Simulation summary

compound & theory & remark & result \\
\hline
Fd-3m Gd2Ti2O7(100) on F-43m BN(100) & r2SCAN+rVV10 & - & work per unit area to separate the interface into two free surfaces 2.69 J m⁻²; minimum interfacial distance 1.38 Å \\
YN(100) [Fm-3m]/CdCN2(01-12) [R-3m] & r2SCAN+rVV10 & - & work per unit area to separate the interface into two free surfaces 1.21 J m⁻²; minimum interfacial distance 2.40 Å; interface dipole (ID) -0.57 eV \\
TiRu(100) [Pm-3m]/AlN(10-10) [P6_3mc], fit 2 & r2SCAN+rVV10 & this method failed a lab check: work of separation & work per unit area to separate the interface into two free surfaces 2.73 J m⁻² \\
Tc(0001) [P6_3/mmc]/NbIr(101) [P4/mmm] & r2SCAN+rVV10 & - & work per unit area to separate the interface into two free surfaces 5.19 J m⁻²; minimum interfacial distance 2.69 Å; work function difference (film minus the substrate) 0.261 eV \\
Fm-3m TaN(100) on I4/mmm Ca4Bi2O(001) & r2SCAN+rVV10 & this method failed a lab check: work of separation & work per unit area to separate the interface into two free surfaces 1.02 J m⁻² \\
R-3m RbDyS2(0001) on I222 Ag2BaSnS4(010) & r2SCAN+rVV10 & - & work per unit area to separate the interface into two free surfaces 0.240 J m⁻²; minimum interfacial distance 3.49 Å; interface dipole (ID) -2.40 eV \\
Sr3BiN(110) [Pm-3m]/ZrSe3(001) [P2_1/m] & r2SCAN+rVV10 & - & work per unit area to separate the interface into two free surfaces 0.838 J m⁻²; minimum interfacial distance 3.09 Å; interface dipole (ID) -3.02 eV \\
I4/mmm ZrH2(101) on I-42d CuGaSe2(101) & r2SCAN+rVV10 & this method failed a lab check: work of separation & work per unit area to separate the interface into two free surfaces 1.19 J m⁻² \\
I4/mmm Sr2ZnN2(110) on R-3c Al2O3(01-12) & r2SCAN+rVV10 & - & work per unit area to separate the interface into two free surfaces 1.30 J m⁻²; minimum interfacial distance 2.03 Å; interface dipole (ID) -2.07 eV \\
P3m1 CuScS2(11-20) on P63/mmc BN(0001) & r2SCAN+rVV10 & - & work per unit area to separate the interface into two free surfaces 0.320 J m⁻²; minimum interfacial distance 3.16 Å; interface dipole (ID) 0.545 eV \\
NdCd(100) [Pm-3m]/Ca2AsI(0001) [R-3m], fit 3 & r2SCAN+rVV10 & this method failed a lab check: work of separation & work per unit area to separate the interface into two free surfaces 0.647 J m⁻² \\
I4/mcm TlInSe2(110) on P63/mmc ScAl3C3(0001) & r2SCAN+rVV10 & - & work per unit area to separate the interface into two free surfaces 1.38 J m⁻²; minimum interfacial distance 2.64 Å \\
PbTiO3(100) [P4mm]/Al5C3N(0001) [P6_3/mmc] & r2SCAN+rVV10 & - & work per unit area to separate the interface into two free surfaces 1.77 J m⁻²; minimum interfacial distance 1.89 Å; interface dipole (ID) -0.12 eV \\
Ni(100) [Fm-3m]/ZrO2(100) [Pca2_1] & r2SCAN+rVV10 & this method failed a lab check: work of separation & work per unit area to separate the interface into two free surfaces 2.03 J m⁻² \\
B6O(01-12) [R-3m]/InGaN2(010) [Pmc2_1] [wurtzite (10-10)] & r2SCAN+rVV10 & - & work per unit area to separate the interface into two free surfaces 3.11 J m⁻²; minimum interfacial distance 1.46 Å; interface dipole (ID) 0.64 eV \\
Hf3AlN(001) [Cmcm]/SrZrO3(001) [Pnma] & r2SCAN+rVV10 & this method failed a lab check: work of separation & work per unit area to separate the interface into two free surfaces 2.25 J m⁻² \\
Pt(111) [Fm-3m]/ZrB12(111) [Fm-3m], fit 2 & r2SCAN+rVV10 & - & work per unit area to separate the interface into two free surfaces 4.99 J m⁻²; minimum interfacial distance 2.02 Å; work function difference (film minus the substrate) 0.354 eV \\
Sc5Ge3(0001) [P6_3/mcm]/Cu(100) [Fm-3m], fit 2 & r2SCAN+rVV10 & - & work per unit area to separate the interface into two free surfaces 2.88 J m⁻²; minimum interfacial distance 2.35 Å; work function difference (film minus the substrate) -1.91 eV \\
P63mc GaN(10-10) on Cmcm KCuO2(110) & r2SCAN+rVV10 & - & work per unit area to separate the interface into two free surfaces 1.00 J m⁻²; minimum interfacial distance 2.01 Å; interface dipole (ID) 3.02 eV \\
Fd-3m LuIr2(100) on C2221 Y3TaO7(010) & r2SCAN+rVV10 & this method failed a lab check: work of separation & work per unit area to separate the interface into two free surfaces 2.32 J m⁻² \\
Cmcm Pd3S(001) on P-6m2 WC(10-10) & r2SCAN+rVV10 & - & work per unit area to separate the interface into two free surfaces 2.87 J m⁻²; minimum interfacial distance 2.09 Å; work function difference (film minus the substrate) -0.483 eV \\
HfO2(101) [P4_2/nmc]/ZnSnSb2(101) [I-42d] & r2SCAN+rVV10 & - & work per unit area to separate the interface into two free surfaces 0.61 J m⁻²; minimum interfacial distance 2.04 Å; interface dipole (ID) -0.22 eV \\
Rh(111) on a Ti2N(111) substrate & r2SCAN+rVV10 & this method failed its lab check & reversible work per unit area to separate the interface into two free surfaces 4.38 J m⁻²; work of adhesion W_ad (at most 2γ_metal) 4.38 J m⁻²; contact angle θ 50 ° \\
W(110) [Im-3m]/PdTe2(0001) [P-3m1] & r2SCAN+rVV10 & - & work per unit area to separate the interface into two free surfaces 2.45 J m⁻²; minimum interfacial distance 2.67 Å; work function difference (film minus the substrate) 0.09 eV \\